Computed values

* Ag2Al6AsP3S4 (space group No. 10): DFT (r2SCAN) volume of the conventional unit cell (32 atoms) 685.1 Å³
* ZrIn (space group No. 62): PET-OMAD-S (machine-learned potential) volume of the conventional unit cell 178.9 Å³, number of atoms in the cell 8
* Co9S8 (space group Fm-3m): DFT (r2SCAN) volume of the conventional unit cell (68 atoms) 919.4 Å³, volume per atom 13.52 Å³
* Ta2WC3 (space group I4/mmm): DFT (PBEsol) volume of the conventional unit cell 128.4 Å³, number of formula units Z 2